Computed values

PBEsol+D3(BJ) predicts that BaAl$_{2}$ (Fd$\bar{3}$m) has a unit-cell volume of 563.6 Å³ and a number of formula units Z of 8. r2SCAN+U gives Ba$_{2}$PtNpO$_{6}$ (C2/m) a unit cell volume (20 atoms) of 326.2 Å³ and a volume per atom of 16.31 Å³. LDA predicts that Ca2TiMnO6 (P4/mmm) (remark: not the ground state) has a unit cell volume of 105.1 Å³ and a number of formula units Z of 1. SevenNet-0 (machine-learned potential) predicts that LaYTi$_{2}$O$_{6}$ (Fm$\bar{3}$m) has a unit cell volume (40 atoms) of 483.9 Å³ and a volume per atom of 12.10 Å³. PBEsol predicts that ScPd2Sb (Fm-3m) has a conventional cell volume of 277.0 Å³ and a number of formula units Z of 4. HSE06 gives Na$_{2}$MgSi$_{3}$O$_{8}$ (P2$_{1}$) a unit-cell volume (Z = 2) of 363.7 Å³ and a volume per atom of 12.99 Å³. EAM (force field) gives Ni$_{5}$Cu (P$\bar{6}$m2) a unit-cell volume (Z = 1) of 66.96 Å³ and a volume per atom of 11.16 Å³. PBEsol gives AuIn$_{2}$Sn$_{2}$ (Fmm2) a unit cell volume of 477.4 Å³, a number of formula units Z of 4 and a volume per atom of 23.87 Å³.